First-principles data

Co2Sb (P4/nmm); PET-OMat-S (machine-learned potential); unit cell volume: 87.90 Å³; number of formula units Z: 2; volume per atom: 14.65 Å³
Ge2Ga2Te5 (No. 164); rVV10; unit cell volume (9 atoms): 257.0 Å³